Formula, Space group, Theory, Result
LaCr(PO4)2, #147, r2SCAN+U, rms displacement along one axis at 0 K (La) 0.039 Å; rms displacement along one axis at 0 K (Cr) 0.036 Å; rms displacement along one axis at 0 K (P) 0.039 Å; rms displacement along one axis at 0 K (O) 0.058 Å
Rb10SrSn12, #217, r2SCAN, rms displacement along one axis at 0 K (Rb) 0.061 Å; rms displacement along one axis at 0 K (Sr) 0.043 Å; rms displacement along one axis at 0 K (Sn) 0.046 Å
SbOF3, #2, r2SCAN+rVV10, rms displacement along one axis at 0 K (Sb) 0.037 Å; rms displacement along one axis at 0 K (O) 0.062 Å; rms displacement along one axis at 0 K (F) 0.068 Å
α-Na2PtO3, -, r2SCAN, rms displacement along one axis at 0 K (Na) 0.059 Å; rms displacement along one axis at 0 K (Pt) 0.025 Å; rms displacement along one axis at 0 K (O) 0.052 Å
Co2(SeO3)F2, Pnma, r2SCAN+U, rms displacement along one axis at 0 K (Co) 0.041 Å; rms displacement along one axis at 0 K (Se) 0.037 Å; rms displacement along one axis at 0 K (O) 0.058 Å; rms displacement along one axis at 0 K (F) 0.062 Å
Cu2MnSiTe4, #121, r2SCAN+rVV10, rms displacement along one axis at 0 K (Cu) 0.052 Å; rms displacement along one axis at 0 K (Mn) 0.052 Å; rms displacement along one axis at 0 K (Si) 0.051 Å; rms displacement along one axis at 0 K (Te) 0.040 Å